Computed values

Compound & Space group & Theory & Result \\
\hline
Sc3Pd2CuAl3 & P-62m & r2SCAN & unscreened plasma energy of free electrons 4.14 eV; least unscreened plasma energy over polarisations 3.16 eV; lowest plasmon 13.23 eV; plasmonic quality −ε1/ε2 at 633 nm 0.12; sunlight absorbed by an opaque piece 40 %; daylight through a 10 nm film 23 % \\
BiC$_4$Ti$_8$ & C2/m & r2SCAN & unscreened plasma energy of free electrons 2.63 eV; least unscreened plasma energy over polarisations 1.90 eV; lowest plasmon 15.94 eV; sunlight absorbed by an opaque piece 48 %; daylight through a 10 nm film 33 %; width of hyperbolic range 0.00 eV \\